Calculated properties

At the HSE06 with spin-orbit coupling where it matters, averaged at 300 K level, hexagonal BaZn(BO<sub>3</sub>)F in P-6 (carriers: both) shows a ⟨m<sub>h</sub>*⟩ (HSE06) of 2.46 mₑ.